Simulation summary

crystal; space group; system; method; remark; result
CsRb₃Hg₄Br₁₂; No. 155; -; r2SCAN+rVV10; -; "calculated direct band gap 2.74 eV; calculated Eg^SOC 2.71 eV"
Sb₄AsTe₇; No. 164; -; optB86b-vdW; -; net spin moment 0.00 μ_B/atom
Ca₂MgAl₂Si₃O₁₂; No. 1; -; r2SCAN shifted to the HSE06 gap; -; "n(589 nm) at 45° from the a axis 1.68; n(589 nm) at 46° from c 1.69; refractive index at 589 nm in another direction 45° from the a axis 1.70"
TaO2; I41/a; -; r2SCAN meta-GGA; -; cohesive energy per atom with spin-orbit coupling (SOC) 7.24 eV/atom
BaAl2ZrO6; P21/c; -1.2% biaxial strain in the (001) plane; r2SCAN meta-GGA; -; me* 0.91 m_0
SrCl₄; No. 2; -; r2SCAN meta-GGA; -; static dielectric constant 8.8
Pt₅TlSi; No. 123; -; r2SCAN meta-GGA; -; "wavelength of the dip in reflectivity 720 nm; reflectance at the dip 57 %"
Ti₁₂Sn₃O₃₀(NO₂); No. 5; -; r2SCANh; the magnetic order is undecided; net spin moment 0.02 μ_B/atom
CaCoZn₁₁; No. 12; -; r2SCAN meta-GGA; -; "EFG tensor eigenvalue Vzz for Ca -1.46 ×10²¹ V/m²; ηQ(Ca) 0.49; abs(CQ) for Ca 1.44 MHz; highest nuclear quadrupole resonance frequency of calcium 0.301 MHz; EFG tensor eigenvalue Vzz for Co -0.72 ×10²¹ V/m²; ηQ(Co) 0.80"
RbCrP2SeS6; C2; -; r2SCAN+rVV10; -; "abs(CQ) for Cr 2.15 MHz; highest nuclear quadrupole resonance frequency of chromium 1.08 MHz; EFG tensor eigenvalue Vzz for P 2.29 ×10²¹ V/m²; ηQ(P) 0.40; EFG tensor eigenvalue Vzz for Se -47.3 ×10²¹ V/m²; ηQ(Se) 0.47"
Cu6SnSi; Pmm2; -; r2SCAN meta-GGA; -; ρλ along the worst axis 12.3 ×10⁻¹⁶ Ω m²
TiZn₃ on an InGaP₂ (001) substrate; -; -; r2SCAN with HSE06 band edges; this method failed its lab check; "n-type barrier height 0.70 eV; p-type barrier height 1.03 eV"
1T-hafnium disulfide; No. 164; -; r2SCAN + SOC; The undoped crystal's own electrons and holes change the coefficient by 10 μV/K or more up to 10¹⁸ per cm³ at 900 K, and the second set's often at heavier doping and lower temperature too. Those values hang on the gap, and on giving electrons and holes the same relaxation time. r2SCAN usually makes a gap too narrow. HSE06 gives these bands a gap of 1.84 eV; "Seebeck coefficient Sa of the undoped material at 600 K -811 μV/K; Seebeck coefficient Sa of the undoped material at 900 K -502 μV/K; thermoelectric power of the undoped crystal parallel to the c axis at 600 K 1019 μV/K; thermoelectric power of the undoped crystal parallel to the c axis at 900 K 738 μV/K"
RbNaPbO₃; No. 15; -; r2SCAN + SOC; -; "magnitude of the valence-band spin splitting 0.00 meV; coefficient α of the SOC-induced valence-band spin splitting 0.00 eV Å; SOC-induced conduction-band spin splitting 0.00 meV; coefficient α of the linear-in-k spin splitting in the conduction band 0.00 eV Å"
Tl₂MnCl₃F; No. 71; -; r2SCAN+U+rVV10; -; largest spin magnetic moment in an atom-centered sphere 4.11 Bohr magnetons
Ba3LaRhO6; R-3c; at 300 K; r2SCAN meta-GGA; -; "force from third-order IFCs as % of that from second-order IFCs at classical thermal displacements 16; percentage of the inverse lifetime of heat-carrying phonons due to four-phonon collisions 4; percentage of κ_lat carried by phonon coherences 9"
Y3Ni7Ge4; C2/m; -; r2SCAN meta-GGA; -; "unscreened plasma frequency 2.83 eV; square root of the mean-square Fermi velocity 2.79 ×10⁵ m/s; ρλ 18.3 ×10⁻¹⁶ Ω m²; plasma frequency along the direction where it is lowest 2.20 eV; largest principal plasma frequency 3.53 eV; electrical resistivity times electron mean free path (ρ·λ) for transport along the best axis 12.4 ×10⁻¹⁶ Ω m²"
C4H14N2O10Te2V2; P-1; -; r2SCAN+U+rVV10; without LO-TO splitting; highest Γ-point phonon frequency 3361 1/cm
LiO (lithium peroxide); No. 136; at 12 GPa; DFT (PBEsol); -; static dielectric constant 9.9
ReTe₃; No. 107; -; r2SCAN+rVV10; -; "modulus of rigidity 10 GPa; tensile modulus 27 GPa"
RhZnSn4; I4/mcm; -; r2SCAN meta-GGA; -; "real part of the dielectric constant at a wavelength of 633 nm -0.94; imaginary permittivity ε″ at 633 nm 30"
RuPtAl₂; No. 123; -; HSE06 hybrid DFT; -; lowest ω_opt(Γ) (< 0 if imaginary) 142.6 1/cm
Ni5SbTe2; I4/mmm; -; vdW-DF-cx; -; calculated E_gap 0.00 eV
1T-hafnium ditelluride; No. 164; -; vdW-DF-cx; -; "longitudinal elastic wave velocity 2.76 km/s; shear-wave speed 1.70 km/s; Debye temperature 179 K"